DFT results

Calculations on Dy3CuSnSe7 (P63) with r²SCAN yield an isochoric molar heat capacity at 50 K of 128 J/(mol K), an isochoric molar heat capacity at 100 K of 222 J/(mol K), an isochoric molar heat capacity at 200 K of 275 J/(mol K), an isochoric molar heat capacity at 298 K of 288 J/(mol K), an isochoric molar heat capacity at 600 K of 296 J/(mol K) and an isochoric molar heat capacity at 1000 K of 299 J/(mol K).
With r2SCAN+rVV10, we obtain for Ba3GeS5 (#62) a S_vib(50 K) of 46.8 J/(mol K), a S_vib(100 K) of 126.9 J/(mol K), a S_vib(200 K) of 246.6 J/(mol K), a S_vib(298 K) of 326.7 J/(mol K), a S_vib(600 K) of 477.9 J/(mol K) and a S_vib(1000 K) of 591.3 J/(mol K).
Calculations on Zr2Ta2C3 (zirconium tantalum carbide) (#12) with a learned potential, harmonic, at constant volume, on a structure that the potential relaxed and DFT didn't yield a lattice specific heat C_v at 298 K (harmonic phonons, ML potential) of 130.9 J/(mol K).
With r2SCAN+rVV10, we obtain for KMo3Te3 (potassium molybdenum telluride) (#176) an E_above_hull of 0.0 meV atom⁻¹, a cohesive energy E_c of 4.35 eV per atom, a N(E_F) of 0.12 per eV per atom, a γ_band of 2.03 mJ/(mol K²), a volumetric mass density of 6.39 g/cm³ and an E_form (SOC) of -0.566 eV per atom.
With r²SCAN, we obtain for TmCoGe2 (Cmcm) an E_above_hull of 34 meV atom⁻¹, a N(E_F) of 0.41 per eV per atom, a γ_band of 3.84 mJ/(mol K²) and a volumetric mass density of 9.09 g/cm³.
With r2SCAN+rVV10, we obtain for NiMnS4 (nickel manganese sulfide) (#12) a S_vib(50 K) of 9.0 J/(mol K), a S_vib(100 K) of 34.8 J/(mol K), a S_vib(200 K) of 96.0 J/(mol K), a S_vib(298 K) of 145.2 J/(mol K), a S_vib(600 K) of 242.4 J/(mol K) and a S_vib(1000 K) of 317.4 J/(mol K).
Calculations on FrNpSe3 (francium neptunium selenide) (#221) with r2SCAN+rVV10 yield an E_above_hull of 62 meV atom⁻¹, a N(E_F) of 0.28 per eV per atom, a γ_band of 3.30 mJ/(mol K²), a volumetric mass density of 6.96 g/cm³ and an E_form (SOC) of -1.359 eV per atom.
With r²SCAN, we obtain for β-PrZnPO (R-3m) an isochoric molar heat capacity at 50 K of 21.2 J/(mol K), an isochoric molar heat capacity at 100 K of 48.8 J/(mol K), an isochoric molar heat capacity at 200 K of 77.6 J/(mol K), an isochoric molar heat capacity at 298 K of 88.4 J/(mol K), an isochoric molar heat capacity at 600 K of 96.8 J/(mol K) and an isochoric molar heat capacity at 1000 K of 98.8 J/(mol K).
Calculations on the Ba-Ca compound Ba5Ca (#123) with r²SCAN yield a cohesive energy E_c of 2.05 eV per atom, a N(E_F) of 0.77 per eV per atom, a γ_band of 10.92 mJ/(mol K²) and a volumetric mass density of 3.18 g/cm³.
With PBEsol+DMFT, we obtain for NiWTe (nickel tungsten telluride) (#156) a Sommerfeld parameter γ of 6.654 mJ/(mol K²).
With r2SCAN+rVV10, we obtain for amorphous (In2O3)0.301(SnO2)0.529(Ga2O3)0.169 (remark: a learned potential made the glass) a lattice vibrational entropy at room temperature of 2.49 k_B per atom and a zero-point energy (ZPE) of 66.0 meV atom⁻¹.
Calculations on CaYAgTe3 (calcium yttrium silver telluride) (#62) with r2SCAN+rVV10 yield a S_vib(50 K) of 43.8 J/(mol K), a S_vib(100 K) of 112.2 J/(mol K), a S_vib(200 K) of 204.0 J/(mol K), a S_vib(298 K) of 261.6 J/(mol K), a S_vib(600 K) of 364.8 J/(mol K) and a S_vib(1000 K) of 441.0 J/(mol K).
With PBEsol+DMFT, we obtain for Ni2Si (Fm-3m) a Sommerfeld parameter γ of 6.744 mJ/(mol K²).
Calculations on Nd5AlTe4 (neodymium aluminum telluride) (#87) with r2SCAN+rVV10, harmonic, at constant volume yield a r²SCAN-calculated harmonic lattice heat capacity C_v at 298 K of 242 J/(mol K).
With r2SCAN+rVV10, we obtain for Hg3BeSe4 (mercury beryllium selenide) (#121) a S_vib(50 K) of 85.6 J/(mol K), a S_vib(100 K) of 164.8 J/(mol K), a S_vib(200 K) of 274.4 J/(mol K), a S_vib(298 K) of 346.4 J/(mol K), a S_vib(600 K) of 480.8 J/(mol K) and a S_vib(1000 K) of 581.6 J/(mol K).
With PBEsol+DMFT, we obtain for the Rh-Co-Pt compound RhCo6Pt (#123) (-1.5% equibiaxial strain in (100)) a Sommerfeld parameter γ of 97.04 mJ/(mol K²).